Q: What does r2SCAN+rVV10 give for tetragonal CoSe?
A: The free-carrier plasma frequency is 2.17 eV, the square root of the mean-square Fermi velocity is 2.09 ×10⁵ m/s, the ρλ is 23.9 ×10⁻¹⁶ Ω m², the lowest plasma frequency ωp is 1.69 eV, the largest principal plasma frequency is 2.37 eV and the electrical resistivity times electron mean free path (ρ·λ) for transport along the best axis is 20.1 ×10⁻¹⁶ Ω m².

Q: What does r2SCAN give for As3La2NbRh4 [No. 115]?
A: The free-carrier plasma frequency is 1.64 eV, the square root of the mean-square Fermi velocity is 2.56 ×10⁵ m/s, the ρλ is 50.4 ×10⁻¹⁶ Ω m², the lowest plasma frequency ωp is 1.49 eV, the largest principal plasma frequency is 1.71 eV and the electrical resistivity times electron mean free path (ρ·λ) for transport along the best axis is 44.1 ×10⁻¹⁶ Ω m².

Task: estimate the r2SCAN result for La2MnAgN [P4/mmm].
Answer: free-carrier plasma frequency 3.05 eV, square root of the mean-square Fermi velocity 3.15 ×10⁵ m/s, ρλ 18.2 ×10⁻¹⁶ Ω m², lowest plasma frequency ωp 2.87 eV, largest principal plasma frequency 3.13 eV and electrical resistivity times electron mean free path (ρ·λ) for transport along the best axis 16.7 ×10⁻¹⁶ Ω m²

Q: What does r2SCAN give for BPt2 [No. 58]?
A: The free-carrier plasma frequency is 5.85 eV, the square root of the mean-square Fermi velocity is 9.12 ×10⁵ m/s, the ρλ is 13.2 ×10⁻¹⁶ Ω m², the lowest plasma frequency ωp is 4.88 eV, the largest principal plasma frequency is 6.88 eV and the electrical resistivity times electron mean free path (ρ·λ) for transport along the best axis is 9.53 ×10⁻¹⁶ Ω m².

Task: estimate the r2SCAN result for MnNbRu2 [No. 225].
Answer: free-carrier plasma frequency 4.08 eV, square root of the mean-square Fermi velocity 3.42 ×10⁵ m/s and ρλ 11.5 ×10⁻¹⁶ Ω m²

Task: estimate the r2SCAN result for YZnIn6 [P4/mmm].
Answer: free-carrier plasma frequency 6.01 eV, square root of the mean-square Fermi velocity 8.41 ×10⁵ m/s, ρλ 12.0 ×10⁻¹⁶ Ω m², lowest plasma frequency ωp 5.82 eV, largest principal plasma frequency 6.38 eV and electrical resistivity times electron mean free path (ρ·λ) for transport along the best axis 11.2 ×10⁻¹⁶ Ω m²

Task: estimate the r2SCAN result for CoFeLa2Si2 [No. 115].
Answer: free-carrier plasma frequency 2.33 eV, square root of the mean-square Fermi velocity 3.12 ×10⁵ m/s, ρλ 31.0 ×10⁻¹⁶ Ω m², lowest plasma frequency ωp 2.26 eV, largest principal plasma frequency 2.37 eV and electrical resistivity times electron mean free path (ρ·λ) for transport along the best axis 30.2 ×10⁻¹⁶ Ω m²

Q: What does r2SCAN give for Mg4N8NbTa3 [No. 166]?
A: The free-carrier plasma frequency is 5.16 eV, the square root of the mean-square Fermi velocity is 6.31 ×10⁵ m/s, the ρλ is 12.1 ×10⁻¹⁶ Ω m², the lowest plasma frequency ωp is 2.63 eV, the largest principal plasma frequency is 6.05 eV and the electrical resistivity times electron mean free path (ρ·λ) for transport along the best axis is 8.91 ×10⁻¹⁶ Ω m².

Task: estimate the r2SCAN result for NaPb3 [No. 221].
Answer: free-carrier plasma frequency 7.16 eV, square root of the mean-square Fermi velocity 10.1 ×10⁵ m/s and ρλ 10.5 ×10⁻¹⁶ Ω m²

Task: estimate the r2SCAN result for ErFe2Ge2 [I4/mmm].
Answer: free-carrier plasma frequency 3.96 eV, square root of the mean-square Fermi velocity 5.72 ×10⁵ m/s, ρλ 19.9 ×10⁻¹⁶ Ω m², lowest plasma frequency ωp 3.74 eV, largest principal plasma frequency 4.38 eV and electrical resistivity times electron mean free path (ρ·λ) for transport along the best axis 18.7 ×10⁻¹⁶ Ω m²

Q: What does r2SCAN give for Hf2Sc3Zr3 [No. 71]?
A: The free-carrier plasma frequency is 3.41 eV, the square root of the mean-square Fermi velocity is 2.60 ×10⁵ m/s, the ρλ is 12.3 ×10⁻¹⁶ Ω m², the lowest plasma frequency ωp is 2.96 eV, the largest principal plasma frequency is 4.03 eV and the electrical resistivity times electron mean free path (ρ·λ) for transport along the best axis is 10.9 ×10⁻¹⁶ Ω m².

Task: estimate the r2SCAN result for Al4Pd2Y5 [No. 55].
Answer: free-carrier plasma frequency 2.65 eV, square root of the mean-square Fermi velocity 3.21 ×10⁵ m/s, ρλ 25.6 ×10⁻¹⁶ Ω m², lowest plasma frequency ωp 1.48 eV, largest principal plasma frequency 3.80 eV and electrical resistivity times electron mean free path (ρ·λ) for transport along the best axis 13.9 ×10⁻¹⁶ Ω m²

Q: What does r2SCAN give for Mg2AlSn [I4/mmm]?
A: The free-carrier plasma frequency is 8.86 eV, the square root of the mean-square Fermi velocity is 13.4 ×10⁵ m/s, the ρλ is 8.69 ×10⁻¹⁶ Ω m², the lowest plasma frequency ωp is 7.70 eV, the largest principal plasma frequency is 9.38 eV and the electrical resistivity times electron mean free path (ρ·λ) for transport along the best axis is 7.98 ×10⁻¹⁶ Ω m².

Q: What does r2SCAN give for MgPd3Zr2 [No. 123]?
A: The free-carrier plasma frequency is 5.06 eV, the square root of the mean-square Fermi velocity is 5.14 ×10⁵ m/s, the ρλ is 10.6 ×10⁻¹⁶ Ω m², the lowest plasma frequency ωp is 3.97 eV, the largest principal plasma frequency is 5.52 eV and the electrical resistivity times electron mean free path (ρ·λ) for transport along the best axis is 8.80 ×10⁻¹⁶ Ω m².

Task: estimate the r2SCAN result for AlCo2Zn [No. 225].
Answer: free-carrier plasma frequency 4.50 eV, square root of the mean-square Fermi velocity 5.35 ×10⁵ m/s and ρλ 13.3 ×10⁻¹⁶ Ω m²

Task: estimate the r2SCAN result for LuPdGa [Pnma].
Answer: free-carrier plasma frequency 4.39 eV, square root of the mean-square Fermi velocity 5.22 ×10⁵ m/s, ρλ 14.1 ×10⁻¹⁶ Ω m², lowest plasma frequency ωp 3.45 eV, largest principal plasma frequency 4.95 eV and electrical resistivity times electron mean free path (ρ·λ) for transport along the best axis 11.3 ×10⁻¹⁶ Ω m²

Q: What does r2SCAN give for Al8LaNi4 [No. 139]?
A: The free-carrier plasma frequency is 3.87 eV, the square root of the mean-square Fermi velocity is 4.72 ×10⁵ m/s, the ρλ is 17.6 ×10⁻¹⁶ Ω m², the lowest plasma frequency ωp is 3.62 eV, the largest principal plasma frequency is 3.99 eV and the electrical resistivity times electron mean free path (ρ·λ) for transport along the best axis is 16.9 ×10⁻¹⁶ Ω m².

Task: estimate the r2SCAN result for CrPdPt4 [No. 47].
Answer: free-carrier plasma frequency 3.97 eV, square root of the mean-square Fermi velocity 2.64 ×10⁵ m/s, ρλ 9.88 ×10⁻¹⁶ Ω m², lowest plasma frequency ωp 3.39 eV, largest principal plasma frequency 4.50 eV and electrical resistivity times electron mean free path (ρ·λ) for transport along the best axis 8.49 ×10⁻¹⁶ Ω m²

Q: What does r2SCAN give for SbSn2Y4 [No. 122]?
A: The free-carrier plasma frequency is 1.46 eV, the square root of the mean-square Fermi velocity is 1.91 ×10⁵ m/s, the ρλ is 47.8 ×10⁻¹⁶ Ω m², the lowest plasma frequency ωp is 1.42 eV, the largest principal plasma frequency is 1.54 eV and the electrical resistivity times electron mean free path (ρ·λ) for transport along the best axis is 42.3 ×10⁻¹⁶ Ω m².

Q: What does r2SCAN give for DyNiZn [No. 189]?
A: The free-carrier plasma frequency is 3.84 eV, the square root of the mean-square Fermi velocity is 3.68 ×10⁵ m/s, the ρλ is 13.5 ×10⁻¹⁶ Ω m², the lowest plasma frequency ωp is 3.25 eV, the largest principal plasma frequency is 4.81 eV and the electrical resistivity times electron mean free path (ρ·λ) for transport along the best axis is 8.65 ×10⁻¹⁶ Ω m².

Q: What does r2SCAN give for YbRh2SiP [I4mm]?
A: The free-carrier plasma frequency is 3.47 eV, the square root of the mean-square Fermi velocity is 3.59 ×10⁵ m/s, the ρλ is 15.4 ×10⁻¹⁶ Ω m², the lowest plasma frequency ωp is 3.18 eV, the largest principal plasma frequency is 3.98 eV and the electrical resistivity times electron mean free path (ρ·λ) for transport along the best axis is 12.2 ×10⁻¹⁶ Ω m².

Task: estimate the r2SCAN result for Au2CaLa2 [No. 127].
Answer: free-carrier plasma frequency 2.96 eV, square root of the mean-square Fermi velocity 2.77 ×10⁵ m/s, ρλ 17.5 ×10⁻¹⁶ Ω m², lowest plasma frequency ωp 2.94 eV, largest principal plasma frequency 2.98 eV and electrical resistivity times electron mean free path (ρ·λ) for transport along the best axis 17.5 ×10⁻¹⁶ Ω m²

Task: estimate the r2SCAN result for CaIn4LaNi2 [No. 38].
Answer: free-carrier plasma frequency 3.43 eV, square root of the mean-square Fermi velocity 4.40 ×10⁵ m/s, ρλ 20.0 ×10⁻¹⁶ Ω m², lowest plasma frequency ωp 3.38 eV, largest principal plasma frequency 3.52 eV and electrical resistivity times electron mean free path (ρ·λ) for transport along the best axis 19.8 ×10⁻¹⁶ Ω m²

Q: What does r2SCAN give for Sr2Pd4Sn3Sb [P-4m2]?
A: The free-carrier plasma frequency is 4.47 eV, the square root of the mean-square Fermi velocity is 6.42 ×10⁵ m/s, the ρλ is 16.5 ×10⁻¹⁶ Ω m², the lowest plasma frequency ωp is 2.59 eV, the largest principal plasma frequency is 5.15 eV and the electrical resistivity times electron mean free path (ρ·λ) for transport along the best axis is 12.2 ×10⁻¹⁶ Ω m².